DFT results

Q: What does r2SCAN, harmonic give for AuCu3-type In3Sc?
A: The ratio of the lowest phonon gap's upper edge to its lower (1 if there is no gap) by r2SCAN is 1, the zero-point energy by r2SCAN is 20.9 meV per atom and the vibrational entropy at 298 K by r2SCAN is 170.0 J/(mol K).

Q: What does r2SCAN+rVV10, harmonic give for NaInTe2 (I4/mcm)?
A: The ratio of the lowest phonon gap's upper edge to its lower (1 if there is no gap) by r2SCAN is 1, the zero-point energy by r2SCAN is 17.8 meV per atom and the vibrational entropy at 298 K by r2SCAN is 192.0 J/(mol K).

Task: estimate the r2SCAN+rVV10, harmonic result for ScGe6Te2 (R-3m, #166).
Answer: ratio of the lowest phonon gap's upper edge to its lower (1 if there is no gap) by r2SCAN 1, zero-point energy by r2SCAN 31.5 meV per atom and vibrational entropy at 298 K by r2SCAN 312.3 J/(mol K)

Task: estimate the r2SCAN, harmonic result for La2Si3O9 (P63/m).
Answer: ratio of the lowest phonon gap's upper edge to its lower (1 if there is no gap) by r2SCAN 1.03, zero-point energy by r2SCAN 84.7 meV per atom and vibrational entropy at 298 K by r2SCAN 253 J/(mol K)

Q: What does r2SCAN+rVV10, harmonic give for Ba4Sb2Te (I-42d)?
A: The ratio of the lowest phonon gap's upper edge to its lower (1 if there is no gap) by r2SCAN is 1, the zero-point energy by r2SCAN is 14.9 meV per atom and the vibrational entropy at 298 K by r2SCAN is 351.4 J/(mol K).

Q: What does harmonic phonons (r2SCAN, with PBEsol+U's Born charges) give for Ba3Cr2S6 (R-3c)?
A: The ratio of the lowest phonon gap's upper edge to its lower (1 if there is no gap) by r2SCAN is 1, the zero-point energy by r2SCAN is 33.9 meV per atom, the vibrational entropy at 298 K by r2SCAN is 355 J/(mol K) and the harmonic heat capacity at 298 K by r2SCAN is 254 J/(mol K).

Q: What does r2SCAN, harmonic give for ThSi2-type YSi2 (I41/amd)?
A: The ratio of the lowest phonon gap's upper edge to its lower (1 if there is no gap) by r2SCAN is 1, the zero-point energy by r2SCAN is 39.8 meV per atom and the vibrational entropy at 298 K by r2SCAN is 87.6 J/(mol K).

Task: estimate the harmonic phonons (r2SCAN, with PBEsol's Born charges) result for Gd2Zr2O7 (gadolinium zirconate) (Fd-3m, #227).
Answer: ratio of the lowest phonon gap's upper edge to its lower (1 if there is no gap) by r2SCAN 1.05, zero-point energy by r2SCAN 58.9 meV per atom, vibrational entropy at 298 K by r2SCAN 253 J/(mol K) and harmonic heat capacity at 298 K by r2SCAN 220 J/(mol K)

Q: What does r2SCAN, harmonic give for SrSi6N8 (Imm2, #44)?
A: The ratio of the lowest phonon gap's upper edge to its lower (1 if there is no gap) by r2SCAN is 1.04, the zero-point energy by r2SCAN is 104.4 meV per atom and the vibrational entropy at 298 K by r2SCAN is 184 J/(mol K).